ferroelectric orthorhombic HfO2, defect pair of the H interstitial and a missing O atom by HSE06 hybrid DFT (remark: shallow levels aren't counted) -> highest stable charge 3 e, lowest stable charge -3 e